Computed values

Calculations on Hf4AlSiC2 in P-6m2 with GGA-PBEsol yield a lowest Γ-point phonon frequency excluding acoustic modes (imaginary reported as negative) of 59.12 cm⁻¹, a phonon-limited in-plane resistivity ρab at 300 K of 22.91 μΩ-cm, a phonon-limited resistivity along the c axis at 300 K of 32.51 μΩ-cm, a λep of 0.375 and a 300 K electron mean free path of 7.223 nm.